r2SCAN meta-GGA predicts that Fe₂CoAl₈ in C2/m has a ΔE for the lowest-energy site swap of two unlike atoms of 0.27 eV.
r2SCAN meta-GGA predicts that a disordered solid solution of Sc₃InN₀.₂₅C₀.₇₅ in Pm3̄m has a mixing enthalpy ΔH_mix of -6.4 meV/atom, an Ω (regular solution model) of -0.171 eV per shared site, a theoretical density of 4.71 g/cm3 and a relative excess volume V^E/V_Vegard of 0.0 %.
r2SCAN+rVV10 gives the (11-23) surface of Pb3Te4 in R-3m an E_surf of 0.29 J/m^2.
HSE06+D3 gives PbBi₇O₈Cl₈ in P4mm a formation energy from the elements of -1.28 eV atom⁻¹.